When intermetallic CoAuAg₆In₄ (Cm) is calculated with DFT-LDA, the unit cell volume (24 atoms) is 412.8 Å³ and the volume per atom is 17.20 Å³. When scandium titanium nitride (Sc₂TiN₃) (C2/m) is calculated with r2SCAN meta-GGA, the cell volume V (24 atoms) is 254.9 Å³. We ran vdW-DF-cx on zirconium tritelluride (P2₁/m) and found that its unit cell volume (Z = 2) is 226.3 Å³ and its volume per atom is 28.29 Å³. When SnSi5Ge6 (P3m1) is calculated with r2SCAN meta-GGA, the unit cell volume is 270.2 Å³ and the number of atoms in the cell is 12. We ran r2SCAN+D3(BJ) on Rb₂PdF₂IBr (Pm) and found that its cell volume V (7 atoms) is 190.1 Å³. We ran PET-MAD-S 1.6 (machine-learned potential) on WMoGeSi₃ (Amm2) and found that its volume of the unit cell is 164.8 Å³ and its number of formula units Z is 2. We ran r2SCAN meta-GGA on In₂Ga₃BAs₆ (Pm) and found that its cell volume is 275.2 Å³, its number of atoms in the cell is 12 and its volume per atom is 22.94 Å³. We ran r2SCAN meta-GGA on intermetallic CoNi₃Be₅ (I4mm) and found that its cell volume is 153.5 Å³ and its number of formula units Z is 2.